Calculations on CoAuF6 [P-1] (at 300 K) with r2SCAN+U+rVV10 yield a force from third-order IFCs as % of that from second-order IFCs at classical thermal displacements of 18, a percentage of the inverse lifetime of heat-carrying phonons due to four-phonon collisions of 20 and a coherences' conductivity κ$_{C}$ as a percentage of total lattice thermal conductivity of 9.

Calculations on beta′-LiNiPO$_{4}$ (T/K = 600) with r2SCAN+U yield a force from third-order IFCs as % of that from second-order IFCs at classical thermal displacements of 20, a percentage of the inverse lifetime of heat-carrying phonons due to four-phonon collisions of 12 and a coherences' conductivity κ$_{C}$ as a percentage of total lattice thermal conductivity of 14.

Calculations on Mg$_{14}$NiMnO$_{16}$ [#47] (T/K = 600) with r2SCAN+U yield a force from third-order IFCs as % of that from second-order IFCs at classical thermal displacements of 19 and a percentage of the inverse lifetime of heat-carrying phonons due to four-phonon collisions of 8.

Calculations on Mn2Co21B6 [Fm-3m] (at 600 K) with r2SCAN meta-GGA yield a force from third-order IFCs as % of that from second-order IFCs at classical thermal displacements of 24, a percentage of the inverse lifetime of heat-carrying phonons due to four-phonon collisions of 7 and a coherences' conductivity κ$_{C}$ as a percentage of total lattice thermal conductivity of 18.

With r2SCAN meta-GGA, we obtain for Ba$_{2}$SiO$_{4}$ [#11] (T/K = 300) a force from third-order IFCs as % of that from second-order IFCs at classical thermal displacements of 15, a percentage of the inverse lifetime of heat-carrying phonons due to four-phonon collisions of 19 and a coherences' conductivity κ$_{C}$ as a percentage of total lattice thermal conductivity of 17.

With r2SCAN meta-GGA, we obtain for CaTi2O4-type MgAl$_{2}$O$_{4}$ (T/K = 300) a force from third-order IFCs as % of that from second-order IFCs at classical thermal displacements of 11, a percentage of the inverse lifetime of heat-carrying phonons due to four-phonon collisions of 9 and a coherences' conductivity κ$_{C}$ as a percentage of total lattice thermal conductivity of 5.

Calculations on open-framework Si (Si24) [Cmcm] (at 600 K) with r2SCAN meta-GGA yield a force from third-order IFCs as % of that from second-order IFCs at classical thermal displacements of 21, a percentage of the inverse lifetime of heat-carrying phonons due to four-phonon collisions of 13 and a coherences' conductivity κ$_{C}$ as a percentage of total lattice thermal conductivity of 1.

With r2SCAN meta-GGA, we obtain for DyAl$_{3}$(BO$_{3}$)$_{4}$ [#155] (T/K = 300) a force from third-order IFCs as % of that from second-order IFCs at classical thermal displacements of 11, a percentage of the inverse lifetime of heat-carrying phonons due to four-phonon collisions of 6 and a coherences' conductivity κ$_{C}$ as a percentage of total lattice thermal conductivity of 6.

With r2SCAN meta-GGA, we obtain for SrMn2S4 [Fdd2] (at 300 K) a force from third-order IFCs as % of that from second-order IFCs at classical thermal displacements of 21, a percentage of the inverse lifetime of heat-carrying phonons due to four-phonon collisions of 8 and a coherences' conductivity κ$_{C}$ as a percentage of total lattice thermal conductivity of 8.

With r2SCAN meta-GGA, we obtain for BaPr$_{2}$CoS$_{5}$ [#140] (T/K = 600) a force from third-order IFCs as % of that from second-order IFCs at classical thermal displacements of 26, a percentage of the inverse lifetime of heat-carrying phonons due to four-phonon collisions of 14 and a coherences' conductivity κ$_{C}$ as a percentage of total lattice thermal conductivity of 31.

Calculations on Cd$_{2}$ZnTe$_{2}$Se [#36] (T/K = 300) with r2SCAN+rVV10 yield a force from third-order IFCs as % of that from second-order IFCs at classical thermal displacements of 23, a percentage of the inverse lifetime of heat-carrying phonons due to four-phonon collisions of 21 and a coherences' conductivity κ$_{C}$ as a percentage of total lattice thermal conductivity of 3.

Calculations on Ca$_{2}$TeSe [#166] (T/K = 300) with r2SCAN+rVV10 yield a force from third-order IFCs as % of that from second-order IFCs at classical thermal displacements of 19, a percentage of the inverse lifetime of heat-carrying phonons due to four-phonon collisions of 9 and a coherences' conductivity κ$_{C}$ as a percentage of total lattice thermal conductivity of 1.

Calculations on ZrTa(PO$_{4}$)$_{3}$ [#161] (T/K = 300) with r2SCAN meta-GGA yield a force from third-order IFCs as % of that from second-order IFCs at classical thermal displacements of 13.

With r2SCAN+U, we obtain for MnPdAsO6 [C2/c] (at 300 K) a force from third-order IFCs as % of that from second-order IFCs at classical thermal displacements of 12, a percentage of the inverse lifetime of heat-carrying phonons due to four-phonon collisions of 2 and a coherences' conductivity κ$_{C}$ as a percentage of total lattice thermal conductivity of 3.

Calculations on CuZn2AlTe4 [I-42m] (at 600 K) with r2SCAN+rVV10 yield a force from third-order IFCs as % of that from second-order IFCs at classical thermal displacements of 29, a percentage of the inverse lifetime of heat-carrying phonons due to four-phonon collisions of 27 and a coherences' conductivity κ$_{C}$ as a percentage of total lattice thermal conductivity of 3.

Calculations on Sr2Ca(BO3)2 [C2/m] (at 300 K) with r2SCAN meta-GGA yield a force from third-order IFCs as % of that from second-order IFCs at classical thermal displacements of 14, a percentage of the inverse lifetime of heat-carrying phonons due to four-phonon collisions of 12 and a coherences' conductivity κ$_{C}$ as a percentage of total lattice thermal conductivity of 12.

With r2SCAN meta-GGA, we obtain for cubic BaSnO3 [Pm-3m] (at 600 K) a force from third-order IFCs as % of that from second-order IFCs at classical thermal displacements of 21, a percentage of the inverse lifetime of heat-carrying phonons due to four-phonon collisions of 20 and a coherences' conductivity κ$_{C}$ as a percentage of total lattice thermal conductivity of 10.

Calculations on Mg$_{2}$MnTaO$_{6}$ [#1] (T/K = 300) with r2SCAN+U yield a force from third-order IFCs as % of that from second-order IFCs at classical thermal displacements of 15, a percentage of the inverse lifetime of heat-carrying phonons due to four-phonon collisions of 5 and a coherences' conductivity κ$_{C}$ as a percentage of total lattice thermal conductivity of 5.

With r2SCAN meta-GGA, we obtain for NaInW$_{2}$O$_{8}$ [#13] (T/K = 600) a force from third-order IFCs as % of that from second-order IFCs at classical thermal displacements of 19, a percentage of the inverse lifetime of heat-carrying phonons due to four-phonon collisions of 9 and a coherences' conductivity κ$_{C}$ as a percentage of total lattice thermal conductivity of 28.

With r2SCAN+U, we obtain for helvite (Be$_{3}$Mn$_{4}$Si$_{3}$O$_{12}$S) (T/K = 300) a force from third-order IFCs as % of that from second-order IFCs at classical thermal displacements of 15, a percentage of the inverse lifetime of heat-carrying phonons due to four-phonon collisions of 5 and a coherences' conductivity κ$_{C}$ as a percentage of total lattice thermal conductivity of 4.

Calculations on YMgAlS$_{4}$ [#74] (T/K = 300) with r2SCAN meta-GGA yield a force from third-order IFCs as % of that from second-order IFCs at classical thermal displacements of 18, a percentage of the inverse lifetime of heat-carrying phonons due to four-phonon collisions of 7 and a coherences' conductivity κ$_{C}$ as a percentage of total lattice thermal conductivity of 5.

Calculations on BaGeTeO6 [P312] (at 300 K) with r2SCAN meta-GGA yield a force from third-order IFCs as % of that from second-order IFCs at classical thermal displacements of 13, a percentage of the inverse lifetime of heat-carrying phonons due to four-phonon collisions of 6 and a coherences' conductivity κ$_{C}$ as a percentage of total lattice thermal conductivity of 2.

Calculations on ScGaO$_{3}$ [#15] (T/K = 600) with r2SCAN meta-GGA yield a force from third-order IFCs as % of that from second-order IFCs at classical thermal displacements of 22, a percentage of the inverse lifetime of heat-carrying phonons due to four-phonon collisions of 7 and a coherences' conductivity κ$_{C}$ as a percentage of total lattice thermal conductivity of 10.

Calculations on LaI$_{3}$ [#63] (T/K = 600) with r2SCAN+rVV10 yield a force from third-order IFCs as % of that from second-order IFCs at classical thermal displacements of 26, a percentage of the inverse lifetime of heat-carrying phonons due to four-phonon collisions of 13 and a coherences' conductivity κ$_{C}$ as a percentage of total lattice thermal conductivity of 15.

Calculations on Ho2CuGe4O12 [P-1] (at 300 K) with r2SCAN meta-GGA yield a force from third-order IFCs as % of that from second-order IFCs at classical thermal displacements of 15, a percentage of the inverse lifetime of heat-carrying phonons due to four-phonon collisions of 15 and a coherences' conductivity κ$_{C}$ as a percentage of total lattice thermal conductivity of 9.

Calculations on Ca3AlP3 [Cmce] (at 600 K) with r2SCAN meta-GGA yield a force from third-order IFCs as % of that from second-order IFCs at classical thermal displacements of 26, a percentage of the inverse lifetime of heat-carrying phonons due to four-phonon collisions of 12 and a coherences' conductivity κ$_{C}$ as a percentage of total lattice thermal conductivity of 28.

With r2SCAN meta-GGA, we obtain for O8ScSi2Ta [I-4m2, tetragonal] (temperature: 300 K) a force from third-order IFCs as % of that from second-order IFCs at classical thermal displacements of 12, a percentage of the inverse lifetime of heat-carrying phonons due to four-phonon collisions of 3 and a coherences' conductivity κ$_{C}$ as a percentage of total lattice thermal conductivity of 2.

With r2SCAN+U, we obtain for NiSi(BO$_{3}$)$_{2}$ [#148] (T/K = 300) a force from third-order IFCs as % of that from second-order IFCs at classical thermal displacements of 11, a percentage of the inverse lifetime of heat-carrying phonons due to four-phonon collisions of 3 and a coherences' conductivity κ$_{C}$ as a percentage of total lattice thermal conductivity of 1.

With r2SCAN+rVV10, we obtain for Ca2PI [R-3m] (at 600 K) a force from third-order IFCs as % of that from second-order IFCs at classical thermal displacements of 26, a percentage of the inverse lifetime of heat-carrying phonons due to four-phonon collisions of 20 and a coherences' conductivity κ$_{C}$ as a percentage of total lattice thermal conductivity of 7.

With r2SCAN+rVV10, we obtain for Cs$_{3}$Ho$_{2}$Br$_{9}$ [#167] (T/K = 300) a force from third-order IFCs as % of that from second-order IFCs at classical thermal displacements of 24, a percentage of the inverse lifetime of heat-carrying phonons due to four-phonon collisions of 19 and a coherences' conductivity κ$_{C}$ as a percentage of total lattice thermal conductivity of 36.

Calculations on Ti2GaC MAX phase [P63/mmc] (at 600 K) with r2SCAN meta-GGA yield a force from third-order IFCs as % of that from second-order IFCs at classical thermal displacements of 18, a percentage of the inverse lifetime of heat-carrying phonons due to four-phonon collisions of 11 and a coherences' conductivity κ$_{C}$ as a percentage of total lattice thermal conductivity of 1.

Calculations on InGa$_{3}$N$_{4}$ [#8] (T/K = 600) with r2SCAN meta-GGA yield a force from third-order IFCs as % of that from second-order IFCs at classical thermal displacements of 21, a percentage of the inverse lifetime of heat-carrying phonons due to four-phonon collisions of 11 and a coherences' conductivity κ$_{C}$ as a percentage of total lattice thermal conductivity of 0.00.